{"compound": "Ru5GaAl6", "space_group": "Immm", "method": "r²SCAN", "interband imaginary permittivity ε″ at 0.5 eV": 26, "interband imaginary permittivity ε″ at 0.75 eV": 25, "interband imaginary permittivity ε″ at 1 eV": 26, "interband imaginary permittivity ε″ at 1.25 eV": 28, "interband imaginary permittivity ε″ at 1.5 eV": 28, "interband imaginary permittivity ε″ at 2 eV": 21}
{"compound": "TaS₅ (tantalum sulfide)", "space_group": "No. 11", "method": "r²SCAN+rVV10", "interband imaginary permittivity ε″ at 3 eV": 4.8, "interband imaginary permittivity ε″ at 5 eV": 6.5}